1. Cs12Ag5BiAuTa5Te22Se2 (C2): r2SCAN+rVV10 net magnetic moment 0.00 μB/formula unit
2. Mg4PtO6 (C2/m): DFT-r2SCAN net magnetic moment 0.00 μB/formula unit